| Formula | Space group | Functional | Remark | Result |
|---|---|---|---|---|
| FeNi<sub>4</sub>Zn<sub>2</sub>Sn | No. 123 | DFT-LDA | not the ground state | elastic constant C13 185.1 GPa; elastic constant C33 197.0 GPa; elastic constant C44 107.4 GPa; largest spin moment on one atom 2.670 μB; magnetocrystalline anisotropy (positive for an easy axis) 0.057 meV/atom; magnetocrystalline anisotropy per volume (positive for an easy axis) 0.769 MJ/m³ |
| Ga<sub>2</sub>AlIn<sub>2</sub>N<sub>5</sub> | No. 160 | DFT (PBEsol) | - | elastic constant C13 89.20 GPa; elastic constant C33 347.5 GPa; elastic constant C44 59.97 GPa; Poisson's ratio (Hill average) 0.300; Vickers hardness (empirical estimate) 11.33 GPa; longitudinal speed of sound in a polycrystal 6.590 km/s |
| ZnH<sub>2</sub>CdO<sub>2</sub>Cl<sub>2</sub> | No. 156 | DFT-LDA | - | elastic constant C13 34.30 GPa; elastic constant C33 66.75 GPa; elastic constant C44 10.49 GPa; Poisson's ratio (Hill average) 0.370; longitudinal speed of sound in a polycrystal 4.172 km/s; transverse speed of sound in a polycrystal 1.894 km/s |
| ZrPd<sub>2</sub>In | No. 123 | r2SCAN meta-GGA | - | elastic constant C13 93.25 GPa; elastic constant C33 162.2 GPa; elastic constant C44 27.74 GPa; Poisson's ratio (Hill average) 0.375; longitudinal speed of sound in a polycrystal 4.169 km/s; transverse speed of sound in a polycrystal 1.866 km/s |